{"compound": "NbPt", "space_group": "Amm2", "method": "OFR2", "density of states within about 0.2 eV of the Fermi energy [states/eV per atom]": 0.994}